Simulation summary

According to r2SCAN+D3(BJ), monoclinic NbAsSe₅ [P2₁/m, #11] has a mean interlayer distance of 8.259 Å.
At the r2SCAN+rVV10 level, Sr2GaSiP [P21/m] (at 600 K) shows a median speed of heat-carrying phonons along the lowest-κ direction of 1.5 km s⁻¹ and a κ-weighted median phonon lifetime for transport along the least conductive direction of 6.6 ps.